First-principles data

Within DFT (r2SCAN), Ag3(PO4)2 (P-1) is found to have an energy above hull of 24 meV/atom, a cohesive energy of 4.30 eV/atom, a states at Fermi level of 0.09 per eV per atom, an unenhanced Sommerfeld coefficient of 2.9 mJ/(mol K²) and a density of 5.00 g/cm³.
Within DFT (r2SCAN), TiPt2 (Cmcm, no. 63) is found to have an energy above hull of 60 meV/atom, a cohesive energy of 6.28 eV/atom, a states at Fermi level of 0.82 per eV per atom, an unenhanced Sommerfeld coefficient of 5.79 mJ/(mol K²), a density of 15.72 g/cm³ and a formation energy with spin-orbit coupling of -0.905 eV/atom.
amorphous 81ZnO–19In2O3 (mol%) was studied in r²SCAN+rVV10 (remark: a learned potential made the glass), where its vibrational entropy at 300 K equals 2.83 k_B per atom and its zero-point energy equals 57.6 meV/atom.
Within a learned potential, quasi-harmonic to first order, at constant pressure, on a structure that the potential relaxed and DFT didn't, MgSc6C2O6 (Fm-3m) is found to have a heat capacity at constant pressure at 300 K by a learned potential of 290 J/(mol K).
Within PBEsol+DMFT, a thin film exposing the (010) face of Ru2CuAl3 (parent-cubic {110} orientation, thickness of about 12 Å, with replacement of the outermost ruthenium by tungsten) is found to have an electronic heat capacity coefficient γ of 5.976 mJ/(mol K²).
Within DFT (r2SCAN), Ca4YO(BO3)3 (Cm, no. 8) is found to have a vibrational entropy (50 K) of 18 J/(mol K), a vibrational entropy (100 K) of 76 J/(mol K), a vibrational entropy (200 K) of 205 J/(mol K), a vibrational entropy (298 K) of 317 J/(mol K), a vibrational entropy (600 K) of 563 J/(mol K) and a vibrational entropy (1000 K) of 772 J/(mol K).
Within r²SCAN+rVV10, In3Bi (I4/mmm) is found to have an energy above hull of 56 meV/atom, a cohesive energy of 2.59 eV/atom, a states at Fermi level of 0.43 per eV per atom, an unenhanced Sommerfeld coefficient of 4.04 mJ/(mol K²), a density of 8.31 g/cm³ and a formation energy with spin-orbit coupling of 0.035 eV/atom.
Within DFT (r2SCAN), Y2MnGa8 (P4/mmm) is found to have an energy above hull of 47 meV/atom, a cohesive energy of 3.55 eV/atom, a states at Fermi level of 0.32 per eV per atom, an unenhanced Sommerfeld coefficient of 8.2 mJ/(mol K²) and a density of 6.46 g/cm³.